DFT results

compound	space group	functional	result
VTi₅C₅	C2/m, No. 12	r2SCAN	plasma energy in r2SCAN 3.27 eV; resistivity at 300 K of a square wire 8 nm wide in r2SCAN 49.0 μΩ cm; phonon-limited resistivity at 77 K by Ziman's formula in r2SCAN 1.95 μΩ cm; Drude lifetime of the electrons at 300 K in r2SCAN 13.9 fs; rise of the phonon-limited resistivity with temperature at 300 K in r2SCAN 0.493 % per K; ratio of the highest to the lowest resistivity by direction in r2SCAN 1.26
BaHg	Pm-3m	the bands' velocities (r2SCAN, with PBEsol's spin-orbit correction)	plasma energy in r2SCAN 4.54 eV